1. alpha-quartz germanium oxide in P3$_{2}$21, trigonal: GGA-PBEsol cell volume 122.6 Å³, number of formula units Z 3
2. rocksalt calcium monoselenide: RPBE cell volume 220.4 Å³, number of formula units Z 4
3. Ba$_{3}$Ir$_{4}$Pb$_{4}$ in I$\bar{4}$3m, cubic: r²SCAN cell volume (22 atoms) 592.0 Å³
4. AuAt in F-43m: PET-MAD-S 1.6 (machine-learned potential) cell volume 296.3 Å³, number of atoms in the cell 8
5. Sn$_{2}$GeSiO$_{8}$ in P$\bar{1}$, triclinic: WC cell volume 126.2 Å³, number of formula units Z 1
6. UNI in P4/nmm, tetragonal: HSE06+D3(BJ) cell volume 136.6 Å³, number of atoms in the cell 6
7. FeSc$_{4}$Al$_{3}$O$_{12}$ in P$\bar{6}$m2, hexagonal: r2SCAN+U cell volume (20 atoms) 211.8 Å³
8. Hf2CN in R-3m: r²SCAN cell volume (hexagonal axes) 144.7 Å³, number of atoms in the cell 12
9. WSTe in P3m1, trigonal: PBE+rVV10L cell volume (3 atoms) 65.28 Å³
10. hexagonal molybdenum monophosphide: r²SCAN cell volume (Z = 1) 28.83 Å³
11. Cd$_{4}$S$_{3}$Se in Pmm2, orthorhombic: Stillinger-Weber (force field) cell volume 204.2 Å³, number of formula units Z 1
12. ZrAg$_{3}$B$_{2}$ in P6/mmm, hexagonal: PET-OMat-S (machine-learned potential) cell volume (6 atoms) 88.07 Å³
13. ZnIn$_{3}$AsS$_{4}$ in P1, triclinic: r2SCAN+rVV10 cell volume 225.2 Å³, number of formula units Z 1
14. Pd$_{4}$Ni$_{5}$ in I4/mmm, tetragonal: r²SCAN cell volume 227.6 Å³, number of formula units Z 2, volume per atom 12.65 Å³
15. EuOs$_{2}$Fe$_{10}$ in Immm, orthorhombic: PBE+U cell volume (26 atoms) 348.7 Å³
16. LiDy$_{4}$FeCd$_{2}$ in R$\bar{3}$m, rhombohedral: SevenNet-l3i5 (machine-learned potential) cell volume (hexagonal axes) 593.5 Å³, number of atoms in the cell 24
17. NaNbS$_{2}$ in R3m, rhombohedral: r2SCAN+rVV10 cell volume (hexagonal axes, Z = 3) 211.4 Å³
18. zinc(II) oxide (ZnO) in I4/m, tetragonal: SevenNet-0 (machine-learned potential) cell volume 236.2 Å³, number of atoms in the cell 16
19. Ti3V3CN5 in P3m1: MACE-MPA-0 (machine-learned potential) cell volume (12 atoms) 110.2 Å³, volume per atom 9.181 Å³
20. YFe$_{2}$BC in Cmcm, orthorhombic: r²SCAN cell volume 238.4 Å³, number of formula units Z 4
21. BaLaPd2P2 in P-3m1: MACE-MPA-0 (machine-learned potential) cell volume (6 atoms) 137.6 Å³
22. Sr$_{4}$Mg$_{4}$SiGe$_{3}$ in Pm, monoclinic: HSE cell volume 308.5 Å³, number of formula units Z 1
23. CdBi4 in P21/c: r²SCAN cell volume (10 atoms) 365.0 Å³
24. Cu5O2(PO4)2 in P-1: r²SCAN cell volume (Z = 1) 193.8 Å³, volume per atom 11.40 Å³